Crystal	Theory	Remark	Energy relative to the fluorite structure [meV/atom]
hexagonal barium fluoride	MS2	doubtful: it includes the strain energy of another functional's geometry	109.0